Computed values

formula & symmetry & theory & largest shear thickness coupling k2 [%] & largest clamped film e31f [C/m²] & largest harvesting figure [GPa] \\
\hline
rhombohedral MnIn$_{2}$HfO$_{6}$ & R3 & r2SCAN+U and HSE06 & 2.2 & 0.57 & 2.6 \\